[HSE06] amorphous La2O3, Sc on La's site (remark: this method failed its lab check; a learned potential made the glass): standard deviation over sites of the transition level above valence band (+1/0) = 0.28 eV
[HSE06] amorphous WO3, Zr on W's site (remark: this method failed its lab check; a learned potential made the glass): standard deviation over sites of the transition level above valence band (0/-1) = 0.34 eV, standard deviation over sites of the transition level above valence band (-1/-2) = 0.45 eV, standard deviation over sites of the transition level above valence band (0/-2) = 0.26 eV